DFT results

HSE run on Hf₄Zr₂FeAs₂ (#38), uniaxial strain ∥ [010]: -2% finished: density of states within about 0.2 eV of the Fermi level = 0.515 states/eV per atom, energy relative to the unstrained cell = 4.658 meV/atom, uniaxial stress, positive in tension = -3.978 GPa